formula, space group, theory, calculated band gap [eV]
CsRb2Br3, "P-3m1, no. 164", HSE06, 5.5